- PdGa2 (Fm-3m): PBEsol unit cell volume 205.5 Å³, number of formula units Z 4
- Na3GaP2O8 (C2/m): r²SCAN cell volume (28 atoms) 309.0 Å³
- NbO-type MoN: r²SCAN conventional cell volume (6 atoms) 68.62 Å³
- MgGe2Bi2 (P3): r2SCAN+rVV10 unit-cell volume (80 atoms) 2258 Å³